[PET-MAD-S 1.6+D3(BJ) (machine-learned potential)] HfSSe (P3m1, No. 156), sheet, 2 layers: cleavage energy = 0.4 J/m²
[rVV10] Sn5MgO6 (Pmm2, No. 25), sheet, 1 layer (remark: doubtful: it relaxed to a cell whose proportions differ from the given one's by over 8%): cleavage energy = 0.4 J/m²
[r2SCAN+D3(BJ)] 4H-SnS2 (P63mc, No. 186), sheet, 3 layers: cleavage energy = 0.3 J/m²
[PBE+D3(BJ)] CdCl2-type NiI2 (R-3m), sheet, 3 layers (remark: not the ground state): cleavage energy = 0.3 J/m²
[LDA] 3R-MoSSe (R3m), sheet, 3 layers: cleavage energy = 0.4 J/m²
[PET-OMat-S+D3(BJ) (machine-learned potential)] Janus SnSSe, sheet, 2 layers: cleavage energy = 0.4 J/m²
[PBE+D3(BJ)] TiS2 (P63/mmc, No. 194), sheet, 3 layers: cleavage energy = 0.5 J/m²
[PET-MAD-S 1.6+D3(BJ) (machine-learned potential)] WMoS2Te2 (Cm), sheet, 2 layers: cleavage energy = 0.5 J/m²
[MACE-MPA-0+D3(BJ) (machine-learned potential)] antimonselite (Sb2Se3), sheet, 1 layer: cleavage energy = 0.5 J/m²
[MACE-MPA-0+D3(BJ) (machine-learned potential)] ordered BiSbS1.5Te1.5 (C2/m, No. 12), sheet, 2 layers: cleavage energy = 0.4 J/m²
[r2SCAN+D3(BJ)] 1T-TiSe2 (P-3m1, No. 164), sheet, 2 layers: cleavage energy = 0.4 J/m²
[PBE+D3(BJ)] ordered PtS0.5Te0.5 (R3m, No. 160), sheet, 1 layer: cleavage energy = 1.0 J/m²
[PET-OMat-S+D3(BJ) (machine-learned potential)] ordered InSe0.5S0.5 (P3m1, No. 156), sheet, 2 layers: cleavage energy = 0.3 J/m²
[PBE+D3(BJ)] skippenite (Bi2Se2Te), sheet, 2 layers: cleavage energy = 0.4 J/m²
[PBE+D3(BJ)] VS2 (P-3m1, No. 164), sheet, 4 layers: cleavage energy = 0.6 J/m²
[PBE+D3(BJ)] ordered InTe0.5Se0.5 (R3m, No. 160), sheet, 2 layers: cleavage energy = 0.3 J/m²